Simulation summary

[r²SCAN+rVV10] yttrium scandium antimonide YScSb₂ (space group R3̄m): plasma energy ħω_p = 2.52 eV, √⟨v_F²⟩ = 7.22 ×10⁵ m/s, bulk resistivity × electron mean free path = 56.6 ×10⁻¹⁶ Ω m², lowest Drude plasma frequency = 2.52 eV, highest plasma frequency ω_p in any direction = 2.54 eV, ρλ along the most favorable axis = 55.8 ×10⁻¹⁶ Ω m²
[r²SCAN + SOC] strontium tin oxide Sr₄SnO₆ (space group R3̄c), p-type conduction (remark: The holes are so heavy that they may hop rather than move in bands, which the calculation assumes): absolute Seebeck coefficient S(T = 300 K) at doping level N = 1e+18 cm⁻³ = 806 μV K⁻¹, absolute Seebeck coefficient S(T = 300 K) at doping level N = 1e+19 cm⁻³ = 607 μV K⁻¹, absolute Seebeck coefficient S(T = 300 K) at doping level N = 1e+20 cm⁻³ = 409 μV K⁻¹, absolute Seebeck coefficient S(T = 300 K) at doping level N = 1e+21 cm⁻³ = 210 μV K⁻¹
[DFT-r2SCAN] calcium gold germanide Ca₃Au₄Ge₂ (space group C2/m): CIE 1976 lightness = 78, CIELAB a* = 1, b* = 5, colour coordinate C* (CIELAB) = 5
[DFT-r2SCAN] barium cadmium tantalate (Ba₃CdTa₂O₉) (space group P3̄m1) (remark: has imaginary modes): most imaginary phonon frequency = -36 cm-1, highest phonon frequency ω_max = 845 cm-1, highest LO phonon frequency at Γ = 835 cm-1
[DFT-PBEsol] intermetallic V₅RhIn₂ (space group P4̄m2): volume = 14.7 Å3/atom
[MACE-MPA-0 (machine-learned potential)] barium uranium nickel oxide Ba₂UNiO₆ (space group Fm3̄m): volume = 15.1 Å3/atom
[r²SCAN+rVV10] C₁₃H₁₂N₂O₃ (space group P1̄): bulk modulus B_0 = 14 GPa
[DFT-r2SCAN] intermetallic MgMnRhPt (space group F4̄3m) (remark: metallic, and in good metals electrons carry most of the heat): B/G = 2.07, longitudinal sound velocity v_L = 4.87 km s⁻¹, shear-wave speed c_s = 2.64 km s⁻¹, average acoustic velocity = 2.95 km s⁻¹, θ_D = 358 K, minimum lattice thermal conductivity = 0.94 W m-1 K-1
[DFT-r2SCAN] lanthanum copper indium silicide LaCu₂InSi (space group P4/nmm): absorptive part of the interband relative permittivity at 0.5 eV = 34, absorptive part of the interband relative permittivity at 0.75 eV = 29, absorptive part of the interband relative permittivity at 1 eV = 22, absorptive part of the interband relative permittivity at 1.25 eV = 16, absorptive part of the interband relative permittivity at 1.5 eV = 12, absorptive part of the interband relative permittivity at 2 eV = 16
[MACE-MPA-0 (machine-learned potential)] SrCoMgGa2 (space group P4/mmm): lowest zone-center optical phonon frequency (negative if imaginary) = 46.00 cm-1
[r²SCAN+rVV10] cesium hexachlorogermanate (Cs₂GeCl₆) (space group Fm3̄m), at T = 300 K: median free path ℓ of the phonons that carry heat = 12 nm, median velocity of the phonons responsible for heat conduction = 1.5 km s⁻¹, median τ_ph (heat carriers) = 7.1 ps
[DFT-r2SCAN] B₃CNb₃ (space group Cmcm), neutral Nb-site vacancy, Wyckoff position 4c at (0, 0.05, 0.25), Nb-rich limit: unrelaxed formation energy E_f = 3.55 eV, change in net magnetic moment = 0.0 μB
[DFT-r2SCAN] ordered Mg₀.₇₅Cd₀.₂₅S (space group P4̄3m): modulus of rigidity (G) = 20 GPa, Young's modulus = 54 GPa
[r²SCANh] AgHg2BSe4 (space group I-4): volume = 24.0 Å3/atom
[r²SCAN+rVV10] N₃Te₆Y₇ (space group P3̄1m): theoretical density = 5.88 g cm⁻³, energy relative to the most stable decomposition products = 298 meV atom⁻¹, cohesive energy = 5.26 eV per atom, density of states at the Fermi level = 0.19 per eV per atom
[DFT-r2SCAN] BiGeBO5 (space group P31) (remark: with spin-orbit coupling): energy relative to the most stable decomposition products = 54 meV atom⁻¹